| crystal | space group | method | remark | magnetic moment [μB per formula unit] |
|---|---|---|---|---|
| two-layer pseudowollastonite (calcium metasilicate) | C2/c, no. 15 | r2SCAN | - | 0.00 |
| CdNi2Pt3 | P4/mmm, no. 123 | vdW-DF-C09 | another spin order may be lower | 1.67 |
| Co6MoW | P-6m2, no. 187 | PBEsol | other calculations of this phase find no net moment | 1.53 |
| PbCo2Ce2GeH2 | P4mm, no. 99 | AM05 | - | 0.45 |
| RhScO3 | R-3, no. 148 | r2SCAN+rVV10 | - | 0.00 |
| MgCuSn | F-43m | r2SCAN+rVV10 | - | 0.00 |
| Co3Fe3Si2 | R3m, no. 160 | r2SCAN | - | 11.00 |
| Ir2Bi2Te3 | R-3m, no. 166 | r2SCAN+D4 | - | 0.00 |
| Pd4Ta3Mg3 | P4/mmm, no. 123 | PBEsol | - | 0.00 |
| NaK2GeF8 | P-1, no. 2 | r2SCAN | - | 1.00 |
| Al5Fe2 | P6_3/mmc, no. 194 | r2SCAN | - | 0.00 |
| TlMgAs | P4/nmm, no. 129 | r2SCAN+rVV10 | - | 0.00 |